First-principles data

- Dy3Al5O12 (space group Ia-3d): HSEsol (remark: 4f moments left out) magnetization M 0.00 μB per atom
- UCuGe (space group P6̄m2): r2SCAN magnetization M 1.01 μB per atom
- BaCo₆As₂ (space group P4/mmm), biaxially strained by +2.4% in the (001) plane: PBEsol magnetization M 0.82 μB per atom
- germanium telluride (space group Pnma): r2SCAN magnetization M 0.00 μB per atom
- MnCo2Ga3 (space group P4/mmm): HSE06 (remark: doubtful: the cell isn't fully relaxed) magnetization M 1.01 μB per atom
- K₂CdThS₄ (space group P2/m): r2SCAN magnetization M 0.00 μB per atom
- K2PbVCl8 (space group P2/m): r2SCAN+U+rVV10 magnetization M 0.00 μB per atom
- Ta₂VC₃ (space group C2/m): r2SCAN magnetization M 0.00 μB per atom
- SrPdFeAs₂ (space group F222), +2.4% uniaxial strain parallel to [001]: WC magnetization M 0.00 μB per atom
- CaNi3Zn2 (space group P6/mmm), on the lattice of CaNi3Al2: PBEsol magnetization M 0.00 μB per atom
- Ca₂Co₂GeN (space group Immm): r2SCAN magnetization M 0.00 μB per atom
- Hf₂FeIr₃ (space group Cmmm), under uniaxial strain of +1.5% in the [001] direction, other dimensions fixed: LDA magnetization M 0.29 μB per atom